Calculated properties

A15 trimolybdenum silicide (Pm3̄n) / r2SCAN / volume of the conventional unit cell (8 atoms) 116.6 Å³ / volume per atom 14.57 Å³
Cs3Ca7Cl2F15 (Cmmm) / r2SCAN / unit-cell volume (Z = 4) 1917 Å³ / volume per atom 17.75 Å³
ordered HgSe₀.₂S₀.₈ (P3m1) / r2SCAN+rVV10 / unit cell volume (20 atoms) 525.4 Å³
WBaSiN₄ (I4̄) / HSE06 / cell volume (Z = 2) 247.4 Å³